Computed values

r²SCAN predicts that Ni5Zn2GaB2 (P4/mbm) has an energy above the hull (EAH) of 50 meV per atom, a cohesive energy of 4.41 eV atom⁻¹, a density of states at the Fermi level of 0.40 per eV per atom, a γ_band of 9.4 mJ/(mol K²) and a density of 8.21 g/cc.

r²SCAN predicts that Mg3Ni2 (R-3) has an energy above the hull (EAH) of 114 meV per atom, a cohesive energy of 2.91 eV atom⁻¹, a density of states at the Fermi level of 0.50 per eV per atom, a γ_band of 5.90 mJ/(mol K²) and a density of 3.93 g/cc.

r²SCAN gives Sr2Zn4InGe3 (#115) an energy above the hull (EAH) of 2 meV per atom, a cohesive energy of 2.77 eV atom⁻¹, a density of states at the Fermi level of 0.21 per eV per atom, a γ_band of 4.9 mJ/(mol K²) and a density of 6.10 g/cc.

r²SCAN predicts that Ta4CoRh5 (#2) has an energy above the hull (EAH) of 73 meV per atom, a cohesive energy of 6.83 eV atom⁻¹, a density of states at the Fermi level of 0.75 per eV per atom, a γ_band of 17.6 mJ/(mol K²), a density of 14.36 g/cc and a spin-orbit-corrected formation energy per atom of -0.458 eV atom⁻¹.

r²SCAN gives Mg2Au6ZnAl (#2) an energy above the hull (EAH) of 64 meV per atom, a cohesive energy of 3.26 eV atom⁻¹, a density of states at the Fermi level of 0.26 per eV per atom, a γ_band of 6.2 mJ/(mol K²), a density of 12.97 g/cc and a spin-orbit-corrected formation energy per atom of -0.371 eV atom⁻¹.

r²SCAN gives Zr2AuZn (I4/mmm) an energy above the hull (EAH) of 64 meV per atom, a cohesive energy of 4.47 eV atom⁻¹, a density of states at the Fermi level of 0.72 per eV per atom, a γ_band of 6.76 mJ/(mol K²), a density of 9.71 g/cc and a spin-orbit-corrected formation energy per atom of -0.422 eV atom⁻¹.

r²SCAN gives HfIrZn2 (Pmmn) an energy above the hull (EAH) of 80 meV per atom, a cohesive energy of 4.66 eV atom⁻¹, a density of states at the Fermi level of 0.35 per eV per atom, a γ_band of 3.28 mJ/(mol K²), a density of 13.45 g/cc and a spin-orbit-corrected formation energy per atom of -0.551 eV atom⁻¹.

r²SCAN predicts that PaPt6In (#123) has an energy above the hull (EAH) of 0.0 meV per atom, a cohesive energy of 6.17 eV atom⁻¹, a density of states at the Fermi level of 0.05 per eV per atom, a γ_band of 0.96 mJ/(mol K²), a density of 18.45 g/cc and a spin-orbit-corrected formation energy per atom of -0.795 eV atom⁻¹.

r²SCAN predicts that MgPd5Au6 (#65) has an energy above the hull (EAH) of 3 meV per atom, a cohesive energy of 3.82 eV atom⁻¹, a density of states at the Fermi level of 0.36 per eV per atom, a γ_band of 10.2 mJ/(mol K²), a density of 14.81 g/cc and a spin-orbit-corrected formation energy per atom of -0.265 eV atom⁻¹.

r²SCAN gives Pd3In2Ga2 (#71) an energy above the hull (EAH) of 82 meV per atom, a cohesive energy of 3.76 eV atom⁻¹, a density of states at the Fermi level of 0.31 per eV per atom, a γ_band of 5.04 mJ/(mol K²) and a density of 9.25 g/cc.

r²SCAN gives Pd5SnSe (#123) an energy above the hull (EAH) of 43 meV per atom, a cohesive energy of 4.12 eV atom⁻¹, a density of states at the Fermi level of 0.67 per eV per atom, a γ_band of 11.13 mJ/(mol K²), a density of 10.37 g/cc and a spin-orbit-corrected formation energy per atom of -0.358 eV atom⁻¹.

r²SCAN gives Sc4ZrRh (#12) an energy above the hull (EAH) of 58 meV per atom, a cohesive energy of 4.87 eV atom⁻¹, a density of states at the Fermi level of 0.84 per eV per atom, a γ_band of 11.88 mJ/(mol K²) and a density of 4.77 g/cc.

r²SCAN gives ScPt2Cu (#123) an energy above the hull (EAH) of 0.0 meV per atom, a cohesive energy of 5.77 eV atom⁻¹, a density of states at the Fermi level of 0.16 per eV per atom, a γ_band of 1.52 mJ/(mol K²), a density of 13.75 g/cc and a spin-orbit-corrected formation energy per atom of -0.929 eV atom⁻¹.

r2SCAN+rVV10 gives BiAs (#225) an energy above the hull (EAH) of 51 meV per atom, a cohesive energy of 2.80 eV atom⁻¹, a density of states at the Fermi level of 0.04 per eV per atom, a γ_band of 0.18 mJ/(mol K²), a density of 8.90 g/cc and a spin-orbit-corrected formation energy per atom of 0.068 eV atom⁻¹.

r²SCAN predicts that Sc2TaCo5B2 (#127) has an energy above the hull (EAH) of 27 meV per atom, a cohesive energy of 5.63 eV atom⁻¹, a density of states at the Fermi level of 0.30 per eV per atom, a γ_band of 7.1 mJ/(mol K²), a density of 8.31 g/cc and a spin-orbit-corrected formation energy per atom of -0.427 eV atom⁻¹.

r²SCAN gives CaRhPdSn2 (P4/nmm) an energy above the hull (EAH) of 10 meV per atom, a cohesive energy of 4.32 eV atom⁻¹, a density of states at the Fermi level of 0.36 per eV per atom, a γ_band of 4.30 mJ/(mol K²), a density of 7.45 g/cc and a spin-orbit-corrected formation energy per atom of -0.688 eV atom⁻¹.